Within r²SCAN+rVV10, the 237Np Mössbauer effect in Rb2MgNpS4 in P2/m, monoclinic is found to have an isomer shift against NpAl2 (Np) of -4 mm/s.
The 237Np Mössbauer effect in Sr2ScNpO6 in P2_1/c, monoclinic was studied in DFT (r2SCAN), where its isomer shift against NpAl2 (Np) equals -40 mm/s.
The 237Np Mössbauer effect in K3PbNp3S8 in R-3m, rhombohedral was studied in r²SCAN+rVV10, where its isomer shift against NpAl2 (Np) equals 5 mm/s.
Within r²SCAN+rVV10, the 237Np Mössbauer effect in RbNpCl2F6 in Immm, orthorhombic is found to have an isomer shift against NpAl2 (Np) of -39 mm/s.
The 237Np Mössbauer effect in Tl2NpO4 in I4/mmm, tetragonal was studied in DFT (r2SCAN), where its isomer shift against NpAl2 (Np) equals -59 mm/s.
The 237Np Mössbauer effect in Li3Np2TiS6 in C2/m, monoclinic was studied in DFT (r2SCAN), where its isomer shift against NpAl2 (Np) equals 18 mm/s.
The 237Np Mössbauer effect in Rb2NpBr4Cl2 in C2/m, monoclinic was studied in DFT (r2SCAN), where its isomer shift against NpAl2 (Np) equals -3 mm/s.
The 237Np Mössbauer effect in LiNpBr6 in R-3, rhombohedral was studied in DFT (r2SCAN), where its isomer shift against NpAl2 (Np) equals -17 mm/s.
Within r²SCAN+rVV10, the 237Np Mössbauer effect in FrNpS2 in P6_3/mmc, hexagonal is found to have an isomer shift against NpAl2 (Np) of 23 mm/s.